Computed values

r²SCAN predicts that tetragonal YGdO2Te in I4mm has a conventional cell volume (Z = 2) of 195.0 Å³.
r²SCAN gives triclinic Be3P4O13 in P1 a conventional cell volume (20 atoms) of 248.0 Å³ and a volume per atom of 12.40 Å³.